DFT results

1. monoclinic BrCl6Ir (No. 15): r2SCAN+rVV10 shifted to the HSE06 gap refractive index n along [100] at λ = 589 nm 1.82, real part of the refractive index for E ∥ b at 589 nm 2.09, refractive index along c* at a wavelength of 589 nm 2.32
2. orthorhombic Mg8PtSn2 intermetallic (No. 71): r2SCAN compression modulus 50 GPa
3. tetragonal ScRh5Ga4 intermetallic (No. 123): r2SCAN (remark: metallic, and in good metals electrons carry most of the heat) B/G 3.06, longitudinal sound velocity 5.32 km s⁻¹, vt 2.54 km s⁻¹, average sound velocity 2.86 km s⁻¹, Debye temperature (ΘD) 352 K, minimum lattice thermal conductivity κ_min 0.99 W/mK
4. triclinic Bi2MgF12 (bismuth magnesium fluoride) (No. 2): r2SCAN and r2SCAN+rVV10 static εr 6
5. Pt2NiCu9 (Cmmm), neutral Ni-on-Cu antisite (site 2 of 4), 24-atom cell: rMS-RPBEl N(E) within ~0.4 eV of EF 0.708 states/eV per atom
6. tetragonal Ni4Cd3Al intermetallic (No. 139): PBEsol N(E) within ~0.2 eV of EF 0.537 states/eV per atom
7. trigonal Y2RuGa6 intermetallic (No. 164): r2SCAN reflectance (λ = 450 nm) 55 %, reflectance (λ = 550 nm) 54 %, reflectance (λ = 633 nm) 54 %, reflectance (λ = 650 nm) 54 %
8. trigonal SrIrGaO6 (strontium iridium gallium oxide) (No. 149), Pb_Ga, 1 in 6: r2SCAN+SOC N(E) within ~0.4 eV of EF 0.525 states/eV per atom
9. K8SnP4 (Fd-3m): r2SCAN+rVV10 average volume per atom 33 Å3/atom
10. orthorhombic SrPd2Zn5 intermetallic (No. 71): r2SCAN number of electrons in occupied 4d states per Pd atom 9.6, Pd 4d-band center vs. EF (occupied states) -3.33 eV, number of electrons in occupied 3d states per Zn atom 10, Zn 3d-band center vs. EF (occupied states) -7.36 eV
11. FeSi-type RuSi (P213): PBEsol+DMFT maximum long-time d-shell magnetic moment in the paramagnetic phase 0.087 Bohr magnetons, largest instantaneous d-shell magnetic moment 1.419 Bohr magnetons
12. MgZnTe2 (P-4m2), Co on Mg's site, in the growth that favours it most: r2SCAN+rVV10 with HSE06 band edges (remark: further charges may be stable) energy of defect formation with the Fermi level at the gap centre 0.43 eV
13. monoclinic Sn2VF6 (tin vanadium fluoride) (No. 12): r2SCAN+U+rVV10 B/G 2.02, longitudinal sound velocity 3.31 km s⁻¹, vt 1.81 km s⁻¹, average sound velocity 2.02 km s⁻¹, Debye temperature (ΘD) 246 K, minimum lattice thermal conductivity κ_min 0.65 W/mK
14. triclinic C12H10O4S2 (No. 2): r2SCAN + spin-orbit coupling spin-orbit-induced spin splitting in the valence band 0.00 meV, VB spin-splitting coefficient α 0.00 eV Å, spin-splitting energy ΔE (CB) 0.00 meV, conduction-band spin-splitting coefficient α 0.00 eV Å
15. tetragonal BaPt2Zn2 intermetallic (No. 139): r2SCAN orbital-resolved DOS at EF for Ba 5d (eV⁻¹ per Ba atom) 0.37, orbital-resolved DOS at EF for Pt 5d (eV⁻¹ per Pt atom) 0.24, orbital-resolved DOS at EF for Zn 3d (eV⁻¹ per Zn atom) 0.007
16. cubic TiRhZnAl intermetallic (No. 216): HSE06 calculated direct gap Eg^dir 1.41 eV, calculated energy gap including spin-orbit interaction 0.22 eV, calculated smallest direct gap including spin–orbit coupling (SOC) 1.37 eV